Computed values

Q: What does r2SCAN meta-GGA give for Ba2OTe (#129)?
A: The lowest optical phonon at the zone centre (negative if imaginary) is 36.55 cm⁻¹, the mean electronic relative permittivity is 4.835, the long-wavelength refractive index (mean over directions) is 2.199 and the birefringence (extraordinary less ordinary index) is -0.073.

Task: estimate the DFT (PBEsol) result for Y substituting for Hf in HfCrSi (Pnma) (1 in 8).
Answer: density of states within about 0.4 eV of the Fermi level 0.657 states/eV per atom

Q: What does DFT (PBEsol) give for Cu2B2S3Se (Pc) (-3% uniaxial strain along [100])?
A: The volume is 14 Å³/atom.

Q: What does r2SCAN meta-GGA give for Li6CdTl5 (Immm)?
A: The absorption of a small sphere in water (400 to 700 nm) is 9.6 μm²/μm³ and the absorption of a small sphere in water (700 to 1350 nm) is 1.3 μm²/μm³.